DFT results

LDA gives In<sub>2</sub>B<sub>4</sub>As<sub>3</sub>N<sub>3</sub> (P3m1, trigonal) a unit cell volume of 142.5 Å³ and a number of atoms in the cell of 12.